Simulation summary

At the DFT-r2SCAN level, La4FeIn (space group Immm) shows an average Bader volume per La atom of 29.0 Å^3, an average Bader volume per Fe atom of 22.7 Å^3 and an average Bader volume per In atom of 43.3 Å^3.
According to r2SCAN+rVV10, C15H16O2S2 (space group P-1) has an average Bader volume per C atom of 9.7 Å^3, an average Bader volume per H atom of 6.5 Å^3, an average Bader volume per O atom of 14.3 Å^3 and an average Bader volume per S atom of 25.6 Å^3.
At the DFT-r2SCAN level, Zn2In2Bi (space group P4/mbm) shows an average Bader volume per Zn atom of 18.2 Å^3, an average Bader volume per In atom of 24.7 Å^3 and an average Bader volume per Bi atom of 30.8 Å^3.
According to r2SCAN+rVV10, BSeF (space group C2/m) has an average Bader volume per B atom of 4.7 Å^3, an average Bader volume per Se atom of 27.9 Å^3 and an average Bader volume per F atom of 16.2 Å^3.
According to r2SCAN+U, CoPO4 (space group Cmcm) has an average Bader volume per Co atom of 7.8 Å^3, an average Bader volume per P atom of 2.8 Å^3 and an average Bader volume per O atom of 13.3 Å^3.
At the DFT-r2SCAN level, Ba2GaSi (space group P21/m) shows an average Bader volume per Ba atom of 32.4 Å^3, an average Bader volume per Ga atom of 33.4 Å^3 and an average Bader volume per Si atom of 36.9 Å^3.
According to r2SCAN+rVV10, K3La3ZrSe8 (space group R-3m) has an average Bader volume per K atom of 22.0 Å^3, an average Bader volume per La atom of 22.3 Å^3, an average Bader volume per Zr atom of 13.9 Å^3 and an average Bader volume per Se atom of 40.4 Å^3.
At the DFT-r2SCAN level, SrLaPd10 (space group Pmmm) shows an average Bader volume per Sr atom of 17.9 Å^3, an average Bader volume per La atom of 20.9 Å^3 and an average Bader volume per Pd atom of 18.3 Å^3.
At the DFT-r2SCAN level, Pd2P (space group Pnma) shows an average Bader volume per Pd atom of 15.1 Å^3 and an average Bader volume per P atom of 13.6 Å^3.
At the DFT-r2SCAN level, Nb2NiS5 (space group C2/m) shows an average Bader volume per Ni atom of 12.1 Å^3, an average Bader volume per Nb atom of 12.3 Å^3 and an average Bader volume per S atom of 21.9 Å^3.
According to DFT-r2SCAN, Pt2RhSi (space group Fmmm) has an average Bader volume per Pt atom of 16.8 Å^3, an average Bader volume per Rh atom of 14.5 Å^3 and an average Bader volume per Si atom of 8.6 Å^3.
According to DFT-r2SCAN, K5As3O10 (space group P212121) has an average Bader volume per K atom of 19.9 Å^3, an average Bader volume per As atom of 8.3 Å^3 and an average Bader volume per O atom of 18.1 Å^3.
At the r2SCAN+rVV10 level, La2CuSnSe5 (space group Cmc21) shows an average Bader volume per La atom of 21.5 Å^3, an average Bader volume per Cu atom of 14.2 Å^3, an average Bader volume per Sn atom of 20.5 Å^3 and an average Bader volume per Se atom of 28.7 Å^3.
According to r2SCAN+rVV10, LiPbLaSe3 (space group P21/m) has an average Bader volume per Li atom of 3.6 Å^3, an average Bader volume per Pb atom of 25.8 Å^3, an average Bader volume per La atom of 22.5 Å^3 and an average Bader volume per Se atom of 36.1 Å^3.
At the DFT-r2SCAN level, Mg6VH16 (space group Fm-3m) shows an average Bader volume per Mg atom of 5.5 Å^3, an average Bader volume per V atom of 9.7 Å^3 and an average Bader volume per H atom of 10.1 Å^3.
According to DFT-r2SCAN, MnPdAuAl (space group F-43m) has an average Bader volume per Mn atom of 10.8 Å^3, an average Bader volume per Pd atom of 19.7 Å^3, an average Bader volume per Au atom of 23.3 Å^3 and an average Bader volume per Al atom of 7.5 Å^3.
According to r2SCAN+rVV10, Ca2Sn3Bi3 (space group P-62m) has an average Bader volume per Ca atom of 15.3 Å^3, an average Bader volume per Sn atom of 29.3 Å^3 and an average Bader volume per Bi atom of 40.3 Å^3.
According to DFT-r2SCAN, MgRh4Zn2Sn (space group R-3m) has an average Bader volume per Mg atom of 5.0 Å^3, an average Bader volume per Rh atom of 18.3 Å^3, an average Bader volume per Zn atom of 11.5 Å^3 and an average Bader volume per Sn atom of 14.3 Å^3.
At the DFT-r2SCAN level, Mg4HfZn5 (space group P4/mmm) shows an average Bader volume per Mg atom of 6.3 Å^3, an average Bader volume per Hf atom of 17.1 Å^3 and an average Bader volume per Zn atom of 26.1 Å^3.
According to DFT-r2SCAN, La3Rh7P4 (space group C2/m) has an average Bader volume per La atom of 18.8 Å^3, an average Bader volume per Rh atom of 17.2 Å^3 and an average Bader volume per P atom of 15.7 Å^3.
According to DFT-r2SCAN, La4Mg7Ge6 (space group C2/m) has an average Bader volume per La atom of 24.8 Å^3, an average Bader volume per Mg atom of 7.7 Å^3 and an average Bader volume per Ge atom of 42.0 Å^3.
At the DFT-r2SCAN level, Y5Sn3Ge (space group P63/mcm) shows an average Bader volume per Y atom of 17.8 Å^3, an average Bader volume per Sn atom of 41.2 Å^3 and an average Bader volume per Ge atom of 28.2 Å^3.
According to DFT-r2SCAN, Co2NiSi2 (space group P4/mbm) has an average Bader volume per Co atom of 11.2 Å^3, an average Bader volume per Ni atom of 11.5 Å^3 and an average Bader volume per Si atom of 10.0 Å^3.
According to DFT-r2SCAN, ZrCoSi3 (space group Cmmm) has an average Bader volume per Zr atom of 13.8 Å^3, an average Bader volume per Co atom of 14.8 Å^3 and an average Bader volume per Si atom of 15.2 Å^3.
According to DFT-r2SCAN, α-rhenium(IV) oxide has an average Bader volume per Re atom of 10.8 Å^3 and an average Bader volume per O atom of 10.8 Å^3.
At the r2SCAN+rVV10 level, LiGa4AlTe8 (space group P-42m) shows an average Bader volume per Li atom of 3.9 Å^3, an average Bader volume per Ga atom of 18.2 Å^3, an average Bader volume per Al atom of 8.8 Å^3 and an average Bader volume per Te atom of 42.9 Å^3.
According to DFT-r2SCAN, Cs2CaV2O7 (space group P21/c) has an average Bader volume per Cs atom of 34.6 Å^3, an average Bader volume per Ca atom of 12.3 Å^3, an average Bader volume per V atom of 7.4 Å^3 and an average Bader volume per O atom of 17.7 Å^3.
At the DFT-r2SCAN level, AgAuSn2 (space group P21/m) shows an average Bader volume per Ag atom of 20.4 Å^3, an average Bader volume per Au atom of 23.5 Å^3 and an average Bader volume per Sn atom of 22.6 Å^3.
At the r2SCAN+rVV10 level, CaLaAsTe (space group R3m) shows an average Bader volume per Ca atom of 14.7 Å^3, an average Bader volume per La atom of 23.2 Å^3, an average Bader volume per As atom of 39.3 Å^3 and an average Bader volume per Te atom of 45.9 Å^3.
At the r2SCAN+U level, cupric molybdate (space group P-1) shows an average Bader volume per Cu atom of 9.4 Å^3, an average Bader volume per Mo atom of 9.3 Å^3 and an average Bader volume per O atom of 13.4 Å^3.
At the DFT-r2SCAN level, ScZr4Zn (space group C2/c) shows an average Bader volume per Sc atom of 13.2 Å^3, an average Bader volume per Zr atom of 23.4 Å^3 and an average Bader volume per Zn atom of 23.6 Å^3.
According to DFT-r2SCAN, AuGa8 (space group I4/mmm) has an average Bader volume per Au atom of 22.1 Å^3 and an average Bader volume per Ga atom of 17.1 Å^3.